Simulation summary

Cd3 Pt1 in I4/mmm / DFT-PBEsol / formation energy -0.21 eV/atom
In1 Y2 Zr1 in P4/mmm / DFT-r2SCAN / bulk modulus 61 GPa